First-principles data

Crystal  Symmetry  Method  Result
InLiK2F6  Fm-3m, No. 225  GGA-PBEsol  conventional cell volume (40 atoms) 557.5 Å³
GaRu4Y5  P4/mmm, No. 123  r²SCAN  unit-cell volume (10 atoms) 202.2 Å³
Sn2Pd4Sr  P42/mnm, No. 136  r²SCAN  unit cell volume 281.8 Å³; number of formula units Z 2
VCrH4  P4/mmm  r²SCAN  conventional cell volume (Z = 1) 38.46 Å³
HgZnSSe  Pmm2  r²SCAN  conventional cell volume 96.79 Å³; number of formula units Z 1; volume per atom 24.20 Å³
Cr6DyGe6  Amm2, No. 38  r²SCAN  volume of the conventional unit cell 410.0 Å³; number of atoms in the cell 26
Ti3CAs  Cmcm, No. 63  r²SCAN  volume of the unit cell 273.8 Å³; number of atoms in the cell 20
PbCd5S5Te  P3m1, No. 156  HSE06  volume of the unit cell 342.9 Å³; number of formula units Z 1
NiIn2  P4/mmm  r²SCAN  cell volume V 58.68 Å³; number of atoms in the cell 3
ScLuO3  P3m1, No. 156  LDA  volume of the conventional unit cell (Z = 1) 56.03 Å³; volume per atom 11.21 Å³
HfGaSbO6  P321, No. 150  r2SCAN+rVV10  volume of the conventional unit cell (27 atoms) 299.2 Å³; volume per atom 11.08 Å³
In3AlZn2Y6  I4mm, No. 107  r²SCAN  cell volume 592.3 Å³; number of atoms in the cell 24
ScO2  P42/mnm  r²SCAN  cell volume (6 atoms) 75.71 Å³; volume per atom 12.62 Å³
ZnNaSb  P-6m2, No. 187  PET-MAD-S 1.6 (machine-learned potential)  cell volume V (3 atoms) 81.35 Å³
K2NaNbSe4  I-42m  HSE06  unit cell volume 489.6 Å³; number of atoms in the cell 16
Al2GaInP4  Pmm2, No. 25  GFN1-xTB (tight binding)  volume of the conventional unit cell (8 atoms) 181.5 Å³
rock-salt HgPo  -  r2SCAN+rVV10  cell volume (8 atoms) 238.5 Å³
GaSr2SbTe5  Cmc21, No. 36  r2SCAN+rVV10  cell volume 1182 Å³; number of formula units Z 4
SrCa3Ru2Ga2  Cm  PET-OMAD-S (machine-learned potential)  unit cell volume 925.6 Å³; number of formula units Z 4
Cu4SrAs2  R-3m, No. 166  LDA  cell volume V (hexagonal axes, Z = 3) 331.6 Å³
fcc Co  -  GGA-PBE  unit cell volume 43.58 Å³; number of atoms in the cell 4
Cu4OI2  C2  r2SCAN+rVV10  unit-cell volume 3171 Å³; number of formula units Z 22
HfTiSr2O6  Fm-3m, No. 225  GGA-PBEsol  conventional cell volume 509.7 Å³; number of atoms in the cell 40
V7Ru  Im-3m  HSE06  unit cell volume 207.2 Å³; number of formula units Z 2